Computed values

LiNa2CuO2 [I4/mmm, tetragonal] by DFT-PBEsol => crystal density 2.952 g cm⁻³, average nearest-neighbour interatomic distance 1.995 angstrom, unit-cell edge length a 4.837 angstrom, lattice parameter c 7.138 angstrom, average of the 13 shortest interatomic distances from the Li site 2.913 angstrom